{"compound": "aragonite-type strontium carbonate", "system": "Va_Sr center", "method": "r²SCAN with HSE06 band edges", "remark": "further charges may be stable", "PL band width W(300 K) for electron capture by the -1 state [eV]": 0.80}
{"compound": "CuLi3I4", "space_group": "I-42m, no. 121", "method": "r²SCAN+rVV10", "Vzz(Cu) [×10²¹ V/m²]": 0.024, "η of the EFG at Cu": 0.00, "absolute value of eQV_zz/h at the copper nucleus [MHz]": 0.129, "highest NQR transition frequency for Cu [MHz]": 0.064, "Vzz(I) [×10²¹ V/m²]": 13.1, "η of the EFG at I": 0.07}
{"compound": "titanium", "space_group": "P63/mmc, no. 194", "method": "r2SCAN meta-GGA", "hyperbolic spectral bandwidth Δ(ħω) [eV]": 0.00, "mean interband ε″ (800–2500 nm)": 43}
{"compound": "Ti2LaSr3O8", "space_group": "P1, no. 1", "method": "r²SCAN+U", "volume per atom [Å³ per atom]": 13.8}
{"compound": "ZnNi2", "space_group": "P-3m1, no. 164", "method": "r2SCAN meta-GGA", "N(EF) [per eV per atom]": 0.45}
{"compound": "KCu4As2", "space_group": "R-3m", "method": "r2SCAN meta-GGA", "N(EF) [per eV per atom]": 0.28}
{"compound": "VMn2O5", "space_group": "C2/c, no. 15", "method": "PBE+U", "theoretical gap between occupied and unoccupied bands at the sampled k-points (may overestimate the band gap, reported as 0 below 0.1 eV) [eV]": 0.23}
{"compound": "MnCsHP3O10", "space_group": "C2, no. 5", "method": "r²SCAN+U", "remark": "has imaginary modes", "softest phonon mode frequency (negative if unstable) [cm-1]": -448, "maximum phonon frequency [cm-1]": 1355, "maximum ωLO(Γ) [cm-1]": 1353}
{"compound": "Sc12Co5Ga", "space_group": "Immm", "method": "r2SCAN meta-GGA", "shear modulus G [GPa]": 39.5, "Young modulus [GPa]": 101, "lateral contraction ratio ν": 0.28, "calculated density [g/cm^3]": 4.38, "bulk modulus (K) [GPa]": 74.8, "AU": 0.03}
{"compound": "CuAg2Zn3", "space_group": "C2/m", "method": "r2SCAN meta-GGA", "interband part of Im ε(ω) at a photon energy of 3 eV": 10, "interband part of Im ε(ω) at a photon energy of 5 eV": 3.2}
{"compound": "FeMn2Ge", "space_group": "F-43m, no. 216", "method": "DFT (PBEsol)", "remark": "doubtful", "lowest zone-center optical phonon frequency (negative if imaginary) [cm-1]": 232.2}
{"compound": "AlIn2ScN4", "space_group": "P2/m, no. 10", "method": "HSE06 hybrid DFT", "theoretical band gap [eV]": 2.15}
{"compound": "C11H21NO7", "space_group": "P21, no. 4", "method": "r²SCAN + SOC", "hole-band spin splitting [meV]": 0.00, "spin splitting ΔCB [meV]": 1}
{"compound": "NiMn2Cr", "space_group": "P4/mmm, no. 123", "system": "uniaxial strain ∥ [100]: +0.75%", "method": "PET-OMat-S (machine-learned potential)", "lowest zone-center optical phonon frequency (negative if imaginary) [cm-1]": 163.4}
{"compound": "rubidium hexachloroplumbate", "space_group": "Fm-3m, no. 225", "method": "r²SCAN + SOC", "ni at 900 K [cm⁻³]": 2e+16}
{"compound": "LuB2C2", "space_group": "P4/mbm", "system": "(001) surface, ending in half a plane of Lu over B2C2", "method": "r2SCAN meta-GGA", "half the trace of the surface stress tensor (tensile positive) [N/m]": 1.3}
{"compound": "Cu5S4", "space_group": "I-42m, no. 121", "method": "r2SCAN meta-GGA", "interband part of Im ε(ω) at a photon energy of 0.5 eV": 44, "interband part of Im ε(ω) at a photon energy of 0.75 eV": 12, "interband part of Im ε(ω) at a photon energy of 1 eV": 4.8, "interband part of Im ε(ω) at a photon energy of 1.25 eV": 2.7, "interband part of Im ε(ω) at a photon energy of 1.5 eV": 1.5, "interband part of Im ε(ω) at a photon energy of 2 eV": 0.68}
{"compound": "Co3Cu3Te2O16", "space_group": "P1, no. 1", "method": "r²SCAN+U", "shear modulus G [GPa]": 71.8, "Young modulus [GPa]": 181, "lateral contraction ratio ν": 0.26, "calculated density [g/cm^3]": 5.77, "bulk modulus (K) [GPa]": 127, "AU": 0.04}
{"compound": "PdNi5", "space_group": "Cmmm, no. 65", "method": "r2SCAN meta-GGA", "Vzz(Pd) [×10²¹ V/m²]": -0.40, "η of the EFG at Pd": 0.24, "absolute value of eQV_zz/h at the palladium nucleus [MHz]": 6.36, "highest NQR transition frequency for Pd [MHz]": 1.89}
{"compound": "La2SbS", "space_group": "R-3m, no. 166", "method": "r²SCAN+rVV10", "hyperbolic spectral bandwidth Δ(ħω) [eV]": 0.00, "mean interband ε″ (800–2500 nm)": 7.0}
{"compound": "BaZrPb2O6", "space_group": "P4mm", "method": "SevenNet-l3i5 (machine-learned potential)", "remark": "doubtful: it relaxed to a cell whose proportions differ from the given one's by over 8%", "formation enthalpy [eV per atom]": -2.04}
{"compound": "Zn4ScSr", "space_group": "Pmmm, no. 47", "system": "fixed CaScZn4 cell", "method": "SOGGA11", "electronic density of states near the Fermi level (within about 0.2 eV) [states/eV per atom]": 0.659}
{"compound": "alpha-RuP4", "space_group": "P21/c", "system": "electrons", "method": "r²SCAN + SOC", "remark": "The undoped crystal's own electrons and holes change the coefficient by 10 μV/K or more up to 10¹⁹ per cm³ at 900 K, and the second set's often at heavier doping and lower temperature too. Those values hang on the gap, and on giving electrons and holes the same relaxation time. r2SCAN usually makes a gap too narrow. HSE06 gives these bands a gap of 1.49 eV", "Seebeck coefficient S at T = 300 K and doping concentration 1e+18 cm⁻³ [μV K⁻¹]": -646, "Seebeck coefficient S at T = 300 K and doping concentration 1e+19 cm⁻³ [μV K⁻¹]": -448, "Seebeck coefficient S at T = 300 K and doping concentration 1e+20 cm⁻³ [μV K⁻¹]": -255, "Seebeck coefficient S at T = 300 K and doping concentration 1e+21 cm⁻³ [μV K⁻¹]": -99}
{"compound": "Mg3Sc6O", "space_group": "R-3m, no. 166", "system": "(10-11) facet, outermost layer half a layer of O, subsurface ScMg2", "method": "r2SCAN meta-GGA", "outward displacement of the outermost O atoms relative to the slab centre [angstrom]": -0.60}